Computed values

Formula, Symmetry, Theory, Result
TeI2, "C2/m, No. 12", DFT-HSE06, computed direct gap Eg^dir 0.75 eV
CsRbS, P63/mmc, HSEsol, computed direct gap Eg^dir 2.96 eV; volumetric mass density 4.01 g/cc